Within PBEsol, CuYP [I41md, no. 109] is found to have a unit cell volume of 204.5 Å³ and a number of formula units Z of 4. Hf2CN [R-3m, no. 166] was studied in vdW-DF2, where its volume of the conventional unit cell (hexagonal axes, 12 atoms) equals 153.8 Å³. Within PBEsol, C15 Co2Ti is found to have a conventional cell volume (24 atoms) of 280.3 Å³. Within LDA, hexagonal MnHoO3 [P63cm, no. 185] is found to have a unit-cell volume (Z = 6) of 345.6 Å³ and a volume per atom of 11.52 Å³. TiTa2NbN4 [P2/m] was studied in PBEsol, where its cell volume (8 atoms) equals 81.83 Å³. WV [P21/m, no. 11] was studied in r²SCAN, where its unit cell volume (Z = 2) equals 58.28 Å³ and its volume per atom equals 14.57 Å³. vacancy-ordered double perovskite PtCs2I6 was studied in PBE, where its cell volume V equals 1632 Å³ and its number of atoms in the cell equals 36. beta-brass (ZnCu) was studied in LDA, where its cell volume (2 atoms) equals 23.62 Å³ and its volume per atom equals 11.81 Å³.